* MgS2O7 (P-1, triclinic), C_O, site 2i at 0.22 0.52 0.86: r2SCAN with HSE06 band edges (1-/2-) level relative to the valence band maximum 6.37 eV, (1-/2-) level's depth below the conduction band minimum 1.49 eV
* In2O7Te2 (C2/c, monoclinic): DFT (r2SCAN) electron occupation of the 5s subshell per indium atom 0.5, centre of gravity of the occupied In 5s states with respect to the top of the valence band -5.49 eV, electron occupation of the 5p subshell per indium atom 0.7, centre of gravity of the occupied In 5p states with respect to the top of the valence band -3.85 eV, electron occupation of the 5s subshell per tellurium atom 1.4, centre of gravity of the occupied Te 5s states with respect to the top of the valence band -8.39 eV
* orthorhombic Ti2La2O7 (Cmc2_1, orthorhombic): DFT (r2SCAN) nearest-neighbour bond length d(Ti–O) 1.78 Å, nearest-neighbour bond length d(La–O) 2.42 Å
* Ba8As5Cl (I-4, tetragonal): r2SCAN+rVV10 avg. Bader vol. (Ba) 29.4 Å3, avg. Bader vol. (As) 43.3 Å3, avg. Bader vol. (Cl) 34.5 Å3
* film of YPtSb(110) on Pb2ZrTiO6(100) [perovskite (110)]: r2SCAN+rVV10 shortest film–substrate distance 2.17 Å
* Pt2MgSc2La (P-3m1, trigonal): DFT (r2SCAN) (remark: metallic, and in good metals electrons carry most of the heat) bulk modulus divided by modulus of rigidity 3.30, longitudinal speed of sound 3.61 km s⁻¹, transverse sound velocity 1.68 km s⁻¹, average speed of sound 1.89 km s⁻¹, θ_D 201 K, glass limit of κ_lat 0.49 W/(m K)
* ReCs2FBr5 (I4mm, tetragonal), V_Cs^{0}, 36-atom cell: DFT (r2SCAN) (remark: not the ground state) calculated largest spacing between adjacent energy levels near the Fermi level 1.460 eV, calculated energy gap between occupied and unoccupied states 0.000 eV
* BaSeF (C2/m, monoclinic), at 300 K: r2SCAN+rVV10 ω at 50% κ_ph accumulation (100 nm grains) 59 cm⁻¹, ω at 90% κ_ph accumulation (100 nm grains) 116 cm⁻¹
* CuSn2 (Fm-3m): DFT (r2SCAN) shear elastic modulus 12.6 GPa, Young's modulus E 35.7 GPa, Poisson's ratio 0.42, crystal density 7.53 g/cm^3, B 72.2 GPa, universal elastic anisotropy index 3.9
* CsAt2 (I4/mmm): r2SCAN+rVV10 density of states effective mass for electrons 0.74 m0, CB effective density of states at 300 K 1.6e+19 cm^-3, gap to the next-higher conduction band 1.81 eV, hole mass 0.84 m0, effective hole mass for density of states calculations 4.1 m0, effective valence band density of states (300 K) 2.1e+20 cm^-3
* BaCu (P63/mmc): r2SCAN+rVV10 Re(ε) at 633 nm -9.8, dielectric loss factor ε″ at 633 nm wavelength 9.1
* SnTe (Pnma, orthorhombic), temperature: 300, bands: hse06, carriers: holes, doping: 19: r2SCAN's bands fitted to HSE06's (with spin-orbit coupling) band-gap energy of the bands employed, from HSE06 with spin-orbit coupling (SOC) 0.37 eV